Computed values

r2SCAN+rVV10 run on CsTl2F3 (Pmc21) finished: effective mass of electrons along the crystallographic c axis = 0.25 m0, electron effective mass along the a axis = 0.66 m0, effective electron mass in the b direction = 7.4 m0
r2SCAN run on Na2LiAgCl4 (Imma) finished: effective electron mass in the b direction = 0.41 m0, electron effective mass along the a axis = 0.41 m0, effective mass of electrons along the crystallographic c axis = 0.42 m0
r2SCAN+U+rVV10 run on CdMnInCl5 (C2/c) finished: effective mass of electrons at an angle of 6° to the crystallographic c axis = 0.96 m0, effective mass of conduction electrons along a direction inclined 6° to the reciprocal lattice vector a* = 3.4 m0, effective electron mass in the b direction = 13 m0
r2SCAN+U run on NiGaO3 (P-1) finished: effective mass of electrons at an angle of 29° to the crystallographic c axis = 1.6 m0, me* (42° from [100]) = 2.7 m0, electron effective mass at 29° from the normal to the ac plane = 18 m0
r2SCAN+rVV10 run on Cs3CuBr5 (Ibam) finished: effective mass of electrons along the crystallographic c axis = 17 m0, electron effective mass along the a axis = 20 m0
r2SCAN run on RbLiZrS3 (P21/m) finished: effective electron mass in the b direction = 0.42 m0, electron effective mass along the a axis = 3.4 m0
r2SCAN run on sodium stannate (C2/m) finished: electron effective mass along the a axis = 0.33 m0, effective electron mass in the b direction = 0.34 m0, electron effective mass perpendicular to the ab plane = 0.40 m0
r2SCAN run on K2TmYO4 (P2/m) finished: me* (8° from [10−1]) = 0.65 m0, me* (13° from [101]) = 0.75 m0, effective electron mass in the b direction = 0.76 m0
r2SCAN run on Rb3Eu(PO4)2 (P-3m1) finished: conduction-band effective mass parallel to the ab plane = 7.0 m0
r2SCAN run on Ba2TcO4 (I4/mmm) finished: conduction-band effective mass parallel to the ab plane = 0.51 m0, effective mass of electrons along the crystallographic c axis = 2.3 m0
r2SCAN run on KLa2TaO6 (C2/m) finished: effective electron mass in the b direction = 1.2 m0, effective mass of conduction electrons along a direction inclined 4° to the reciprocal lattice vector a* = 3.8 m0, effective mass of electrons at an angle of 4° to the crystallographic c axis = 12 m0
r2SCAN+rVV10 run on C16H11MnN4O3 (P-1) finished: effective mass of electrons at an angle of 15° to the crystallographic c axis = 6.0 m0, me* (27° from [1−10]) = 18 m0, me* (17° from [110]) = 37 m0